Calculated properties

Formula & Symmetry & System & Theory & Remark & Result \\
\hline
BeGaNS & No. 160 & carriers: holes & HSE06 with spin-orbit coupling where it matters, at 300 K & - & density-of-states mass of the holes in HSE06 1.15 mₑ \\
HfTaSnS6 & No. 156 & using the HfTaSnSe6 cell parameters & rev-vdW-DF2 & - & density of states within about 0.2 eV of the Fermi level 0.311 states/eV per atom \\
KCuO & Cmcm & - & r2SCAN+U & - & calculated least direct gap 1.75 eV \\
Cs3Rb3Zn2O5 & No. 8 & - & DFT (r2SCAN) & - & energy above hull 14 meV/atom; cohesive energy 3.01 eV/atom; density 4.64 g/cm³ \\
FeNi4Cu & Pmmm & - & DFT (r2SCAN) & - & absorption of a small sphere in water (400 to 700 nm) 14 μm²/μm³; absorption of a small sphere in water (700 to 1350 nm) 4.1 μm²/μm³ \\
NaBaBr3 & No. 62 & - & DD-RSH-CAM with spin-orbit coupling & - & calculated band gap 7.17 eV \\
ScPS & No. 62 & - & DFT (r2SCAN) & - & field gradient Vzz (S) 1.77 ×10²¹ V/m²; field gradient's asymmetry (S) 0.63; quadrupole coupling size (S) 2.98 MHz; highest NQR line (S) 1.59 MHz \\
Ag (110)/WTe2 (001) stack, coincidence cell 2 & - & - & r2SCAN+rVV10 & - & work of separation 0.880 J/m²; shortest distance across 2.73 Å; contact potential -0.426 eV \\
Ca2PdGa7 & No. 115 & - & DFT (r2SCAN) & - & plasma frequency 5.00 eV; rms Fermi velocity 8.25 ×10⁵ m/s; resistivity times mean free path 17.1 ×10⁻¹⁶ Ω m²; lowest plasma frequency 3.31 eV; highest plasma frequency 5.66 eV; resistivity times mean free path along best axis 13.6 ×10⁻¹⁶ Ω m² \\
CN & No. 58 & -0.5% [010] uniaxial strain & hybrid DFT (HSE06) & - & calculated smallest direct gap 6.123 eV; energy relative to the unstrained cell 0.241 meV/atom; uniaxial stress, positive in tension -2.555 GPa \\
K4U3Si4O17 & No. 12 & - & hybrid DFT (HSE06) & - & sizes of the largest moments within atomic spheres (U) 1.67 μB \\
AgIn4AlSe8 & P-42m & - & DFT (PBEsol) & - & lowest optical phonon at the zone centre (negative if imaginary) 33.68 cm⁻¹; mean lattice thermal conductivity at 300 K 1.872 W/(m K); lattice thermal conductivity across the c axis at 300 K 2.303 W/(m K); lattice thermal conductivity along the c axis at 300 K 1.011 W/(m K); mean lattice thermal conductivity at 300 K with a single isotope of each element 1.885 W/(m K) \\
InAlPSb & No. 25 & biaxial ε∥ = -1%, (001) plane & PBEsol+D3(BJ) & - & volume 26.0 Å³ per atom \\
amorphous Hf0.48Sr0.22La0.2Ba0.1O1.58 & - & - & r2SCAN+rVV10 & a learned potential made the glass & harmonic heat capacity (100 K) 0.150 J/(g K); harmonic heat capacity (150 K) 0.210 J/(g K); harmonic heat capacity (200 K) 0.253 J/(g K); harmonic heat capacity (250 K) 0.283 J/(g K); harmonic heat capacity (300 K) 0.304 J/(g K); harmonic heat capacity (400 K) 0.330 J/(g K) \\
BaCa2YAu4 & No. 166 & - & DFT (r2SCAN) & - & volume 26.1 Å³ per atom \\
PrPdSb & P63/mmc & - & hybrid DFT (HSE06) & 4f levels left out & calculated band gap 0.00 eV \\